DFT results

| Crystal | Space group | System | Functional | Remark | Result |
|---|---|---|---|---|---|
| YNiCuSi2 | I-4m2, no. 119 | - | r²SCAN | - | bulk modulus K 137 GPa |
| YF3 | P-3c1, no. 165 | Y self-interstitial | DD-RSH-CAM | - | (0/1−) defect level above the top of the valence band 11.29 eV; (0/1−) defect level below the bottom of the conduction band 2.16 eV |
| ZnBeTe2 | Pmn21 | - | r²SCAN+rVV10 | without LO-TO splitting | highest optical phonon frequency at Γ 456 cm⁻¹ |
| Ca3Ni2Sn4 | C2/m | (010) surface, 6.8 Å film | GGA-PBEsol | - | work function Φ 3.76 eV |
| Ti3SnO | Pm-3m, no. 221 | - | Meep, on r²SCAN | - | dense-line contrast of the mask 92.7 %; two-pitch best-focus delta of the mask 10.3 nm |
| Fe3Ni4Al | I4/mmm | - | r²SCAN + spin-orbit coupling | - | nickel orbital moment m_orb for S ∥ c 0.039 μ_B; Ni orbital magnetic moment (spin quantization axis along a) 0.033 μ_B |
| SrPtTeO6 | P312, no. 149 | 600 K | r²SCAN | - | median MFP of heat-carrying phonons 17 nm; median group velocity of heat-carrying phonons 2.6 km/s; median phonon scattering time for heat-carrying modes 6.9 ps |
| Sc2Te3 | R-3, no. 148 | 300 K | r²SCAN+rVV10 | - | median MFP of heat-carrying phonons 49 nm; median group velocity of heat-carrying phonons 1.9 km/s; median phonon scattering time for heat-carrying modes 25 ps |